DFT results

CoSe2, thin film exposing the (100) face, about 9 Å thick
functional: r²SCAN
N(E) within ~0.2 eV of E_F: 0.566 states/eV per atom

ZrCoGa5 in P4/mmm
functional: LDA (VWN)
N(E) within ~0.2 eV of E_F: 0.382 states/eV per atom

TbPdC2 in Amm2, on the lattice of TbNiC2
functional: PBEsol+U
N(E) within ~0.2 eV of E_F: 0.275 states/eV per atom
average band velocity magnitude at E_F: 4.181 10⁵ m/s
near-E_F spin polarization: 18.67 %
max. atomic spin moment m_s: 5.945 μ_B

TiNiCo2 in P4/mmm, on the lattice of TiRhCo2
functional: PBEsol
N(E) within ~0.2 eV of E_F: 0.890 states/eV per atom
average band velocity magnitude at E_F: 2.361 10⁵ m/s
near-E_F spin polarization: -75.08 %
Voigt–Reuss–Hill shear modulus: 88.33 GPa
Hill-averaged Young's modulus: 223.7 GPa
elastic modulus C11: 237.1 GPa

YRh2B2C in I4/mmm
functional: r²SCAN
N(E) within ~0.2 eV of E_F: 0.321 states/eV per atom
direction-averaged Drude plasma frequency: 4.660 eV
Drude plasma frequency for light polarized in the basal plane: 4.801 eV
Drude plasma energy ħω_p along the c axis: 4.363 eV
direction-averaged ρλ: 13.59 10⁻¹⁶ Ω m²
ρλ figure of merit for basal-plane transport: 12.91 10⁻¹⁶ Ω m²

Ni3AgCuAl3 in Pmm2
functional: r²SCAN
N(E) within ~0.2 eV of E_F: 0.443 states/eV per atom

Ti3Ga5 in Pmmm
functional: AM05
N(E) within ~0.2 eV of E_F: 0.542 states/eV per atom

FePd6Co in P4/mmm
functional: PBEsol+SOC
N(E) within ~0.2 eV of E_F: 1.315 states/eV per atom
max. atomic spin moment m_s: 3.193 μ_B
max. abs. orbital moment on a single atom: 0.150 μ_B

VAg3 in I4/mmm
functional: r²SCAN
remark: not the ground state; doubtful
N(E) within ~0.2 eV of E_F: 0.751 states/eV per atom
average band velocity magnitude at E_F: 3.113 10⁵ m/s
near-E_F spin polarization: 45.85 %

CuIn2Bi in R3m, -1.2% biaxial strain in the (0001) plane
functional: LDA
N(E) within ~0.2 eV of E_F: 0.428 states/eV per atom
average band velocity magnitude at E_F: 9.091 10⁵ m/s

YNi4As2 in P42/mnm, (001) surface, 5.6 Å film
functional: SOGGA
N(E) within ~0.2 eV of E_F: 0.949 states/eV per atom

Zr2AuP in Amm2
functional: r²SCAN
N(E) within ~0.2 eV of E_F: 0.630 states/eV per atom
average band velocity magnitude at E_F: 3.742 10⁵ m/s
direction-averaged Drude plasma frequency: 3.926 eV
direction-averaged ρλ: 14.68 10⁻¹⁶ Ω m²

Mg3Zn2Sn in P4/mmm
functional: optB86b-vdW
N(E) within ~0.2 eV of E_F: 0.375 states/eV per atom

Y6BSe3S2 in C2/m, (010) surface, 11.7 Å film
functional: MVS
N(E) within ~0.2 eV of E_F: 0.437 states/eV per atom

MgHf2Sn in P4/mmm
functional: WC
N(E) within ~0.2 eV of E_F: 0.780 states/eV per atom
average band velocity magnitude at E_F: 4.358 10⁵ m/s

Sc2ZnIn in Fm-3m, on the lattice of Sc2ZnAl
functional: SOGGA
N(E) within ~0.2 eV of E_F: 0.764 states/eV per atom
average band velocity magnitude at E_F: 2.592 10⁵ m/s

La3Zn2Ga in P4/mmm
functional: BLYP
N(E) within ~0.2 eV of E_F: 1.163 states/eV per atom

full-Heusler HfNi2Sn in Fm-3m
functional: LDA
N(E) within ~0.2 eV of E_F: 0.507 states/eV per atom
average band velocity magnitude at E_F: 4.085 10⁵ m/s
Voigt–Reuss–Hill shear modulus: 56.80 GPa
Hill-averaged Young's modulus: 154.6 GPa
elastic modulus C11: 226.2 GPa
elastic modulus C12: 164.8 GPa

ZrPtGa in P63/mmc
functional: PBEsol
N(E) within ~0.2 eV of E_F: 0.545 states/eV per atom

ordered ZrS1.5Te0.5 in P3m1, -0.5% biaxial strain in the (0001) plane
functional: rVV10
N(E) within ~0.2 eV of E_F: 0.270 states/eV per atom
strain energy: 0.452 meV/atom
⟨σ_∥⟩ (tension positive): -0.573 GPa

Ti3CrAl2C2 in P3m1
functional: rSCAN
remark: doubtful: the average over energy may be far from the value at the Fermi level itself, and can even change the other way
N(E) within ~0.2 eV of E_F: 0.425 states/eV per atom

TiRu2RhAl2 in Cmmm, +2.4% uniaxial strain along [010], other dimensions held
functional: AM05
N(E) within ~0.2 eV of E_F: 0.435 states/eV per atom

tetragonal MoB, +2.25% shear strain between [110] and [001]
functional: vdW-DF3-opt1
N(E) within ~0.2 eV of E_F: 0.339 states/eV per atom
strain energy: 3.519 meV/atom
τ: 4.886 GPa

ZrS in P4/nmm, +0.8% biaxial strain in the (110) plane
functional: r²SCAN
N(E) within ~0.2 eV of E_F: 0.662 states/eV per atom
strain energy: 2.136 meV/atom
⟨σ_∥⟩ (tension positive): 2.163 GPa

Y6RuSb2 in P-62m
functional: HSE06
N(E) within ~0.2 eV of E_F: 0.802 states/eV per atom

2H-NbS2 in P63/mmc, -1% uniaxial strain along [11-20]
functional: r²SCAN+rVV10
N(E) within ~0.2 eV of E_F: 0.867 states/eV per atom

CrAs2 in C2/m
functional: r²SCAN+SOC
N(E) within ~0.2 eV of E_F: 0.373 states/eV per atom

ordered HfS1.5Te0.5 in P3m1
functional: PBEsol
N(E) within ~0.2 eV of E_F: 0.228 states/eV per atom

ScZrBi in I4/mmm, -1.5% biaxial strain in the (110) plane
functional: PBEsol
N(E) within ~0.2 eV of E_F: 0.996 states/eV per atom
strain energy: 6.430 meV/atom
⟨σ_∥⟩ (tension positive): -2.933 GPa

BaFe2PAs in I4mm, -1.5% uniaxial strain along [100]
functional: r²SCAN
N(E) within ~0.2 eV of E_F: 0.560 states/eV per atom
strain energy: 1.916 meV/atom
applied uniaxial stress (σ > 0 for tension): -2.191 GPa

Nb4Ti3Mo2 in P-3m1
functional: LDA
N(E) within ~0.2 eV of E_F: 1.476 states/eV per atom

SrZnSi in P63/mmc, on the lattice of BaZnSi
functional: r²SCAN+D4
N(E) within ~0.2 eV of E_F: 0.261 states/eV per atom